{"compound": "skutterudite iridium triphosphide", "system": "Pb_P, substitution level 1/24", "method": "r²SCAN+rVV10+SOC", "substitution energy [eV]": 3.09}
{"compound": "VCo3", "space_group": "Pm-3m", "system": "Nb substituting for V, 1 in 8", "method": "DFT (r2SCAN)", "substitution energy [eV]": 0.22}
{"compound": "zinc peroxide (ZnO2)", "space_group": "Pa-3", "system": "Ga_Zn, substitution level 1/16", "method": "PET-OMat-S (machine-learned potential)", "substitution energy [eV]": -0.80}
{"compound": "Sr2MgIn2", "space_group": "P4/mbm", "system": "Sn_In, substitution level 1/12", "method": "SevenNet-0 (machine-learned potential)", "substitution energy [eV]": -0.54}
{"compound": "ordered Mg1.5Cd0.5SnO4", "space_group": "C2/m", "system": "Sb_Sn, substitution level 1/4", "method": "PET-OMat-S (machine-learned potential)", "substitution energy [eV]": 1.49}
{"compound": "CsCl-type CoFe", "system": "Li_Fe, substitution level 1/16", "method": "SevenNet-l3i5 (machine-learned potential)", "substitution energy [eV]": 0.24}
{"compound": "ZrNiCuAl", "space_group": "P-6m2", "system": "Ti_Zr (8-fold site), substitution level 1/8", "method": "PET-OMat-S (machine-learned potential)", "substitution energy [eV]": 0.40}
{"compound": "SrCa2ZnO4", "space_group": "Cmcm", "system": "Hg_Zn, substitution level 1/4", "method": "optPBE-vdW", "remark": "doubtful: it includes the strain energy of another functional's geometry", "substitution energy [eV]": 3.30}
{"compound": "MgHfZn2", "space_group": "Fm-3m", "system": "Li substituting for Mg, 1 in 8", "method": "SevenNet-0 (machine-learned potential)", "substitution energy [eV]": 0.24}
{"compound": "Sc5Se4", "space_group": "I4/m", "system": "Te_Se, substitution level 1/12", "method": "DFT-PBEsol", "substitution energy [eV]": 0.92}
{"compound": "CuGa3Al2O8", "space_group": "Imm2", "system": "F substituting for O (next to 2 Al and 2 Ga), 1 in 16", "method": "DFT-PBEsol", "substitution energy [eV]": 1.15}
{"compound": "SrFeCr2O8", "space_group": "P-3", "system": "F_O (1-fold site), substitution level 1/24", "method": "hybrid DFT (HSE06)", "remark": "doubtful: the cells may be in different spin or electronic states, so their differences needn't come from the stated change", "substitution energy [eV]": -2.55}
{"compound": "K2AuBr4", "space_group": "P4/mmm", "system": "Rb substituting for K, 1 in 8", "method": "WC", "remark": "doubtful: it includes the strain energy of another functional's geometry", "substitution energy [eV]": -0.09}
{"compound": "YGeS", "space_group": "I4/mmm", "system": "Bi_Ge, substitution level 1/10", "method": "TM", "remark": "doubtful: it includes the strain energy of another functional's geometry", "substitution energy [eV]": -0.10}
{"compound": "Mg3Au2Ag2", "space_group": "C2/m", "system": "Ca_Mg (next to 2 Ag, 6 Au and 6 Mg), substitution level 1/12", "method": "hybrid DFT (HSE06)", "substitution energy [eV]": 0.23}
{"compound": "Ga2Se2Te", "space_group": "I41md", "system": "Cl_Te, substitution level 1/8", "method": "PBEsol+D3", "remark": "doubtful: it includes the strain energy of another functional's geometry", "substitution energy [eV]": 0.02}
{"compound": "Ti7As2S2", "space_group": "Imm2", "system": "O_S, substitution level 1/6", "method": "DFT (r2SCAN)", "substitution energy [eV]": -0.16}
{"compound": "Ba2IrZnO6", "space_group": "Fm-3m", "system": "F_O, substitution level 1/18", "method": "BEEF-vdW", "remark": "not the ground state; doubtful: it includes the strain energy of another functional's geometry", "substitution energy [eV]": -1.50}
{"compound": "Ag2InSnTe4", "space_group": "I-42m", "system": "Al_Sn, substitution level 1/4", "method": "DFT (r2SCAN)", "substitution energy [eV]": -1.15}
{"compound": "1T-SiTe2", "space_group": "P-3m1", "system": "Mn substituting for Si, 1 in 9", "method": "hybrid DFT (HSE06)", "remark": "doubtful: it includes the strain energy of another functional's geometry", "substitution energy [eV]": -1.09}
{"compound": "La2Pt3Sn", "space_group": "P63/mmc", "system": "Sb_Sn, substitution level 1/6", "method": "DFT-PBEsol", "substitution energy [eV]": -0.51}
{"compound": "Cd2Zn4S3Se3", "space_group": "P3m1", "system": "Te_S (site 1 of 3), substitution level 1/12", "method": "DFT (r2SCAN)", "substitution energy [eV]": 0.73}
{"compound": "In2Ga5P4As3", "space_group": "Cm", "system": "Sn_Ga (site 2 of 5), substitution level 1/10", "method": "DFT-PBEsol", "remark": "doubtful", "substitution energy [eV]": 1.35}
{"compound": "TiAu3Zn2", "space_group": "P4/mmm", "system": "Mg_Zn, substitution level 1/8", "method": "DFT (r2SCAN)", "substitution energy [eV]": -0.70}